First-principles data

Q: What does PBEsol+DMFT give for a (100) film of NiHfAs2 (about 10 Å thick (on the ordered crystal's own axes), with P for the outermost As)?
A: The Sommerfeld constant is 6.244 mJ/(mol K²).

Task: estimate the PBEsol+DMFT result for Co3Al4 (R-3m) (remark: doubtful: the k-mesh, or the interpolation on it, may be too coarse).
Answer: Sommerfeld constant 18.683 mJ/(mol K²)

Q: What does PBEsol+DMFT give for B19 TiPt (Pmma) (+3% uniaxial strain parallel to [001])?
A: The Sommerfeld constant is 5.602 mJ/(mol K²).

Task: estimate the PBEsol+DMFT result for orthorhombic Mn2C (Pnnm).
Answer: Sommerfeld constant 21.891 mJ/(mol K²)

Task: estimate the PBEsol+DMFT result for tetragonal ZrTaTi2Ge2 (P4mm).
Answer: Sommerfeld constant 13.878 mJ/(mol K²)

Q: What does PBEsol+DMFT give for tetragonal Ca2LaNi (P4mm)?
A: The Sommerfeld constant is 8.964 mJ/(mol K²).

Task: estimate the PBEsol+DMFT result for hexagonal CoMoAs2 (P6_3/mmc).
Answer: Sommerfeld constant 6.388 mJ/(mol K²)

Task: estimate the PBEsol+DMFT result for monoclinic Ti2BrCl3I2 (Pm) (remark: doubtful: the cells may differ in a second way, such as a distortion that only some of them made, so their differences needn't come from the stated change).
Answer: Sommerfeld constant 38.248 mJ/(mol K²)

Task: estimate the PBEsol+DMFT result for V2Zr2Se7Te (Pm) (on the lattice of Hf2Zr2Se7Te).
Answer: Sommerfeld constant 114.42 mJ/(mol K²)

Task: estimate the PBEsol+DMFT result for HfRhAu2 (P4/mmm).
Answer: Sommerfeld constant 8.684 mJ/(mol K²)

Task: estimate the PBEsol+DMFT result for orthorhombic HfNi2B2 (Fmmm).
Answer: Sommerfeld constant 6.720 mJ/(mol K²)

Q: What does PBEsol+DMFT give for tetragonal Zr4Ru (I4/m)?
A: The Sommerfeld constant is 15.075 mJ/(mol K²).

Q: What does PBEsol+DMFT give for trigonal NbVW (P-3m1)?
A: The Sommerfeld constant is 9.423 mJ/(mol K²).

Q: What does PBEsol+DMFT give for tetragonal Mo2CrWMn2Al2 (P-4m2)?
A: The Sommerfeld constant is 53.320 mJ/(mol K²).

Q: What does PBEsol+DMFT give for the (100) surface of WCo2Ni (I-4m2) (3.5 Å film)?
A: The Sommerfeld constant is 46.60 mJ/(mol K²).

Q: What does PBEsol+DMFT give for cubic V3Ir (Fm-3m)?
A: The Sommerfeld constant is 8.336 mJ/(mol K²).

Task: estimate the PBEsol+DMFT result for tetragonal Co2IrSi3 (P4/mmm).
Answer: Sommerfeld constant 14.904 mJ/(mol K²)

Q: What does PBEsol+DMFT give for NiAg6 (R-3m)?
A: The Sommerfeld constant is 10.402 mJ/(mol K²).

Task: estimate the PBEsol+DMFT result for Zr2Ti2GeSi (P4mm).
Answer: Sommerfeld constant 15.942 mJ/(mol K²)

Task: estimate the PBEsol+DMFT result for cubic HfNb3Co8Ru4 (Pm-3m).
Answer: Sommerfeld constant 223.8 mJ/(mol K²)

Q: What does PBEsol+DMFT give for orthorhombic dicobalt carbide (Co2C) (Pnnm)?
A: The Sommerfeld constant is 9.243 mJ/(mol K²).

Task: estimate the PBEsol+DMFT result for tetragonal RuAu2O5 (I4mm).
Answer: Sommerfeld constant 5.360 mJ/(mol K²)

Task: estimate the PBEsol+DMFT result for orthorhombic Nb2MoGe6 (C222).
Answer: Sommerfeld constant 7.164 mJ/(mol K²)

Task: estimate the PBEsol+DMFT result for hexagonal CaNi3Al2 (P6/mmm).
Answer: Sommerfeld constant 4.896 mJ/(mol K²)

Q: What does PBEsol+DMFT give for tetragonal La4Ni8AgAuSb6 (I-42m)?
A: The Sommerfeld constant is 34.24 mJ/(mol K²).

Q: What does PBEsol+DMFT give for tetragonal PrNiSi (P4/nmm)?
A: The Sommerfeld constant is 7.167 mJ/(mol K²).

Task: estimate the PBEsol+DMFT result for hexagonal Co3PtNi3(0001) (P6_3/m) (10.2-Å-thick slab).
Answer: Sommerfeld constant 197.26 mJ/(mol K²)

Task: estimate the PBEsol+DMFT result for orthorhombic TiCu2 (Cmcm).
Answer: Sommerfeld constant 3.870 mJ/(mol K²)

Task: estimate the PBEsol+DMFT result for cubic V3W (Fm-3m).
Answer: Sommerfeld constant 16.280 mJ/(mol K²)

Q: What does PBEsol+DMFT give for monoclinic V2InO6 (C2/m) (+2.25% biaxial strain in (001), no Poisson relaxation)?
A: The Sommerfeld constant is 19.737 mJ/(mol K²).

Q: What does PBEsol+DMFT give for CsCl-type VRu?
A: The Sommerfeld constant is 10.050 mJ/(mol K²).

Task: estimate the PBEsol+DMFT result for tetragonal YVGe(100) (P4/nmm) (7.7-Å-thick slab).
Answer: Sommerfeld constant 8.136 mJ/(mol K²)